Calculated properties

Crystal, Symmetry, Functional, Result
Au6CuZn2, No. 12, DFT (r2SCAN), "electrons per atom (filled shells, Cu 3d) 9.8; band centre from the Fermi level (filled shells, Cu 3d) -2.56 eV; electrons per atom (filled shells, Au 5d) 9.8; band centre from the Fermi level (filled shells, Au 5d) -4.78 eV; electrons per atom (filled shells, Zn 3d) 10; band centre from the Fermi level (filled shells, Zn 3d) -7.77 eV"
BaLa4O15Ti4, No. 158, DFT (r2SCAN), "electrons per atom (filled shells, Ti 3d) 2.0; band centre from the valence band top (filled shells, Ti 3d) -2.73 eV; electrons per atom (filled shells, O 2p) 4.9; band centre from the valence band top (filled shells, O 2p) -1.80 eV"
Cs2RhBr6, Fm-3m, r2SCAN+rVV10, "electrons per atom (filled shells, Cs 5p) 6.0; band centre from the Fermi level (filled shells, Cs 5p) -6.50 eV; electrons per atom (filled shells, Rh 4d) 7.6; band centre from the Fermi level (filled shells, Rh 4d) -2.66 eV; electrons per atom (filled shells, Br 4p) 5.4; band centre from the Fermi level (filled shells, Br 4p) -1.56 eV"
Hf6Ir5Ru, No. 10, DFT (r2SCAN), "electrons per atom (filled shells, Hf 5d) 2.9; band centre from the Fermi level (filled shells, Hf 5d) -3.47 eV; electrons per atom (filled shells, Ru 4d) 7.4; band centre from the Fermi level (filled shells, Ru 4d) -2.81 eV; electrons per atom (filled shells, Ir 5d) 7.9; band centre from the Fermi level (filled shells, Ir 5d) -3.61 eV"
BaGa8Pd4, No. 139, DFT (r2SCAN), "electrons per atom (filled shells, Ga 4p) 2.1; band centre from the Fermi level (filled shells, Ga 4p) -3.83 eV"
Fe2MgO6Y, No. 1, r2SCAN+U, "electrons per atom (filled shells, Y 4d) 1.2; band centre from the valence band top (filled shells, Y 4d) -3.41 eV; electrons per atom (filled shells, Fe 3d) 5.7; band centre from the valence band top (filled shells, Fe 3d) -5.77 eV; electrons per atom (filled shells, O 2p) 5.1; band centre from the valence band top (filled shells, O 2p) -2.82 eV"
InNaTe2, No. 140, r2SCAN+rVV10, "electrons per atom (filled shells, In 5s) 1.1; band centre from the valence band top (filled shells, In 5s) -5.68 eV; electrons per atom (filled shells, In 5p) 1.8; electrons per atom (filled shells, Te 5s) 1.8; band centre from the valence band top (filled shells, Te 5s) -10.47 eV; electrons per atom (filled shells, Te 5p) 4.6"
C15H18Cl2S2, No. 15, r2SCAN+rVV10, "electrons per atom (filled shells, C 2p) 3.2; electrons per atom (filled shells, H 1s) 0.7; band centre from the valence band top (filled shells, H 1s) -5.31 eV; electrons per atom (filled shells, S 3p) 3.9; band centre from the valence band top (filled shells, S 3p) -3.58 eV; electrons per atom (filled shells, Cl 3p) 5.2"
AgCuZn4, No. 123, DFT (r2SCAN), "electrons per atom (filled shells, Cu 3d) 9.8; band centre from the Fermi level (filled shells, Cu 3d) -3.63 eV; electrons per atom (filled shells, Ag 4d) 9.9; band centre from the Fermi level (filled shells, Ag 4d) -5.52 eV; electrons per atom (filled shells, Zn 3d) 10; band centre from the Fermi level (filled shells, Zn 3d) -8.00 eV"
NH4Ni(HCO2)Cl2, No. 15, r2SCAN+U+rVV10, "electrons per atom (filled shells, N 2p) 4.2; band centre from the valence band top (filled shells, N 2p) -7.64 eV; electrons per atom (filled shells, H 1s) 0.5; band centre from the valence band top (filled shells, H 1s) -7.47 eV; electrons per atom (filled shells, Ni 3d) 8.2; band centre from the valence band top (filled shells, Ni 3d) -2.97 eV"
AlNi2Pt6, No. 12, DFT (r2SCAN), "electrons per atom (filled shells, Ni 3d) 8.7; band centre from the Fermi level (filled shells, Ni 3d) -2.13 eV; electrons per atom (filled shells, Pt 5d) 9.0; band centre from the Fermi level (filled shells, Pt 5d) -3.61 eV; electrons per atom (filled shells, Al 3p) 2.3; band centre from the Fermi level (filled shells, Al 3p) -4.80 eV"
At4AuKO12, No. 5, DFT (r2SCAN), "electrons per atom (filled shells, K 3p) 6.0; band centre from the valence band top (filled shells, K 3p) -10.79 eV; electrons per atom (filled shells, Au 5d) 8.7; band centre from the valence band top (filled shells, Au 5d) -3.44 eV; electrons per atom (filled shells, At 6p) 2.0; band centre from the valence band top (filled shells, At 6p) -5.07 eV"
CuF2La2N2, No. 139, DFT (r2SCAN), "electrons per atom (filled shells, N 2p) 4.1; band centre from the Fermi level (filled shells, N 2p) -2.95 eV; electrons per atom (filled shells, F 2p) 5.5; band centre from the Fermi level (filled shells, F 2p) -7.01 eV"
NdSbTe, No. 129, r2SCAN+rVV10, "electrons per atom (filled shells, Nd 5d) 2.1; electrons per atom (filled shells, Sb 5s) 1.7; band centre from the Fermi level (filled shells, Sb 5s) -9.09 eV; electrons per atom (filled shells, Sb 5p) 3.3; band centre from the Fermi level (filled shells, Sb 5p) -2.65 eV; electrons per atom (filled shells, Te 5s) 1.7"
BiGa2S4, No. 126, DFT (r2SCAN), "electrons per atom (filled shells, S 3p) 4.6; band centre from the valence band top (filled shells, S 3p) -2.18 eV"
O5Pu2Se2Ti2, No. 139, DFT (r2SCAN), "electrons per atom (filled shells, O 2p) 4.8; band centre from the Fermi level (filled shells, O 2p) -5.28 eV; electrons per atom (filled shells, Se 4p) 4.4; band centre from the Fermi level (filled shells, Se 4p) -2.73 eV"